Calculated properties

formula & symmetry & theory & Neel temperature without 4f moments [K] & mean field temperature without 4f moments [K] & Curie Weiss temperature without 4f moments [K] & magnon bandwidth [meV] & fastest magnon speed [km/s] & slowest magnon speed [km/s] \\
\hline
Cr1 Ho1 O4 & I4$_{1}$/a, #88 & r2SCAN+U & 6.9 & 9.5 & 5.4 & 10 & 1.0 & 0.81 \\